We ran r²SCAN+rVV10 shifted to the HSE06 gap on C12H32Cl2CuN4O8 (P-1) and found that its RI at 589 nm (vibration direction 8° from a) is 1.57, its RI at 589 nm (vibration direction 34° from b) is 1.59 and its RI at 589 nm (close to the ab-plane normal) is 1.63.
When (H3O)(HF)3F (P-1) is calculated with r²SCAN+rVV10 shifted to the HSE06 gap, the RI at 589 nm (vibration direction 38° from b) is 1.31, the RI at 589 nm (vibration direction 52° from b) is 1.35 and the n at 589 nm along the indicatrix axis 31° from the crystallographic c axis is 1.40.
When LiRaP (Pnma) is calculated with r²SCAN+rVV10 shifted to the HSE06 gap, the refractive index n along [100] at λ = 589 nm is 3.62, the index of refraction for b-polarized light (589 nm) is 3.40 and the refractive index n in the crystallographic c direction at λ = 589 nm is 3.92.
When C8H8Br2CdN2S2 (P-1) is calculated with r²SCAN+rVV10 shifted to the HSE06 gap, the refractive index at 589 nm nearly parallel to a* is 1.73, the RI at 589 nm (vibration direction 10° from b) is 1.99 and the n at 589 nm along the indicatrix axis 32° from the crystallographic c axis is 2.08.
We ran r²SCAN shifted to the HSE06 gap on LiAm(CO3)2 (C2/c) and found that its refractive index n in the crystallographic c direction at λ = 589 nm is 1.65, its index of refraction for b-polarized light (589 nm) is 1.80 and its index of refraction for 589 nm light polarized perpendicular to the bc-plane is 1.83.
When the yttrium scandium nitride YScN2 (P4/mmm) is calculated with r²SCAN shifted to the HSE06 gap, the index of refraction at 589 nm for light polarized perpendicular to the c-axis is 3.29 and the refractive index n in the crystallographic c direction at λ = 589 nm is 3.12.
When SrMoON2 (P1) is calculated with r²SCAN shifted to the HSE06 gap, the n at 589 nm along the indicatrix axis 46° from the crystallographic c axis is 2.99, the RI at 589 nm (vibration direction 28° from b) is 3.17 and the RI at 589 nm (vibration direction 32° from a) is 3.61.
When Rb3TbEr2S6 (C2/m) is calculated with r²SCAN+rVV10 shifted to the HSE06 gap, the n(589 nm, E ⊥ ab) is 2.17, the index of refraction for b-polarized light (589 nm) is 2.28 and the refractive index n along [100] at λ = 589 nm is 2.28.
We ran r²SCAN shifted to the HSE06 gap on SrWON2 (Pca2_1) and found that its refractive index n along [100] at λ = 589 nm is 3.46, its index of refraction for b-polarized light (589 nm) is 2.92 and its refractive index n in the crystallographic c direction at λ = 589 nm is 2.82.
We ran r²SCAN+U shifted to the HSE06 gap on the potassium thallium uranium bromide KTlUBr6 (P-31c) and found that its index of refraction at 589 nm for light polarized perpendicular to the c-axis is 1.84 and its refractive index n in the crystallographic c direction at λ = 589 nm is 1.79.
We ran r²SCAN+U+rVV10 shifted to the HSE06 gap on the cesium copper nickel chloride Cs2CuNiCl6 (I4/mmm) and found that its index of refraction at 589 nm for light polarized perpendicular to the c-axis is 2.28 and its refractive index n in the crystallographic c direction at λ = 589 nm is 1.92.
We ran r²SCAN+rVV10 shifted to the HSE06 gap on C6H8CdN10S2 (P21/c) and found that its n(589 nm, E ⊥ ab) is 1.66, its refractive index n along [100] at λ = 589 nm is 1.83 and its index of refraction for b-polarized light (589 nm) is 2.03.
When K3Sc3TcO8 (R-3m) is calculated with r²SCAN shifted to the HSE06 gap, the index of refraction at 589 nm for light polarized perpendicular to the c-axis is 1.97 and the refractive index n in the crystallographic c direction at λ = 589 nm is 1.82.
We ran r²SCAN+U shifted to the HSE06 gap on the rubidium lanthanum cerium oxide Rb4La3CeO8 (R-3m) and found that its index of refraction at 589 nm for light polarized perpendicular to the c-axis is 1.89 and its refractive index n in the crystallographic c direction at λ = 589 nm is 1.82.
When Au3Al intermetallic (I4/mmm) is calculated with r2SCAN, the refractive index at 589 nm is 1.908 and the k at 193 nm is 1.480.
When the cesium scandium sulfide CsScS2 (R-3m) is calculated with r²SCAN+rVV10 shifted to the HSE06 gap, the index of refraction at 589 nm for light polarized perpendicular to the c-axis is 2.47 and the refractive index n in the crystallographic c direction at λ = 589 nm is 2.35.